DFT results

With DFT-HSE06, we obtain for Y2(SeO4)3 in Pbcn a total magnetic moment of 0.00 μB per formula unit.

Calculations on NiMo4B3 in I4/mcm with DFT-r2SCAN yield a total magnetic moment of 0.00 μB per formula unit.

With r2SCAN+rVV10, we obtain for CrSr2GeO6 in Fm-3m (remark: other calculations of this phase find no net moment) a total magnetic moment of 2.0 μB per formula unit.

Calculations on WMo3O8 in Pm-3m with DFT-HSE06 (remark: doubtful: the cells may be in different spin or electronic states, so their differences needn't come from the stated change; another spin order may be lower) yield a total magnetic moment of 4.00 μB per formula unit.

With DFT-PBEsol, we obtain for YbNiBi2 in P4/nmm a total magnetic moment of 0.00 μB per formula unit.

With DFT-r2SCAN, we obtain for Zn2TiZr3 in Cmmm a total magnetic moment of 0.00 μB per formula unit.

With DFT-r2SCAN, we obtain for Nb3Sc2Si4 in Pnma a total magnetic moment of 0.00 μB per formula unit.

Calculations on NaNiSbO4 in Imma with DFT-r2SCAN yield a total magnetic moment of 0.00 μB per formula unit.

Calculations on EuI2O6 in C2/c with DFT-r2SCAN yield a total magnetic moment of 0.00 μB per formula unit.

With vdW-DF3-opt2, we obtain for NbTiSe2 in P63/mmc a total magnetic moment of 0.00 μB per formula unit.

Calculations on Ba5CuC2O2 in Pm with DFT-r2SCAN (remark: the magnetic order is undecided) yield a total magnetic moment of 0.42 μB per formula unit.

With BEEF-vdW, we obtain for Ga2ZnIr2Co2Ru in P4mm (remark: another spin order may be lower) a total magnetic moment of 4.37 μB per formula unit.

With DFT-HSE06, we obtain for LuAlO3 in Ia-3 a total magnetic moment of 0.00 μB per formula unit.

With r2SCAN+rVV10, we obtain for CuAl2-type diiron boride a total magnetic moment of 4.61 μB per formula unit.

Calculations on NiGaLa2O6 in R-3 with HISS (remark: another spin order may be lower) yield a total magnetic moment of 1.0 μB per formula unit.

With DFT-PBEsol, we obtain for Hg9Co2K in P6/mmm (remark: doubtful: it relaxed to a cell whose proportions differ from the given one's by over 8%; another spin order may be lower) a total magnetic moment of 2.02 μB per formula unit.

With DFT-r2SCAN, we obtain for GeSi2N2 in Cmc21 a total magnetic moment of 0.00 μB per formula unit.

With DFT-r2SCAN, we obtain for GaCrMo2 in Ama2 a total magnetic moment of 0.00 μB per formula unit.

Calculations on BaNd2CoO5 in Immm with DFT-PBEsol (remark: other calculations of this phase find no net moment) yield a total magnetic moment of 7.91 μB per formula unit.

Calculations on Pb2Sb2Te4S in P-3m1 with HSE06+D3 yield a total magnetic moment of 0.00 μB per formula unit.

Calculations on MgIn2Ga in I4/mcm with DFT-r2SCAN yield a total magnetic moment of 0.00 μB per formula unit.

Calculations on SmAgAs2 in P4/nmm with DFT-r2SCAN (remark: 4f moments left out) yield a total magnetic moment of 0.00 μB per formula unit.

With PBE0, we obtain for pyrite-type nickel disulfide in Pa-3 (remark: in its own antiferromagnetic order) a total magnetic moment of 0.00 μB per formula unit.

With DFT-r2SCAN, we obtain for Ta6VHf2C6 in Immm (remark: another spin order may be lower) a total magnetic moment of 0.81 μB per formula unit.

Calculations on Mg3LaN3 in P-31m with DFT-r2SCAN yield a total magnetic moment of 0.00 μB per formula unit.

With DFT-PBE, we obtain for YbCaCs2F6 in Fm-3m a total magnetic moment of 0.00 μB per formula unit.

Calculations on inverse Heusler CoFe2Ge with DFT-r2SCAN yield a total magnetic moment of 5.9 μB per formula unit.

With DFT-HSE06, we obtain for K2FeIO6 in R-3m a total magnetic moment of 0.00 μB per formula unit.

With DFT-r2SCAN, we obtain for SbNiF6 in R-3 (remark: another spin order may be lower) a total magnetic moment of 1.10 μB per formula unit.

With DFT-r2SCAN, we obtain for Ti3Pt4Si4 in Immm a total magnetic moment of 0.00 μB per formula unit.

Calculations on Y5Mo2O12 in C2/m with DFT-r2SCAN yield a total magnetic moment of 0.00 μB per formula unit.

Calculations on Ba2NpTiO6 in Fm-3m with r2SCAN+U yield a total magnetic moment of 0.00 μB per formula unit.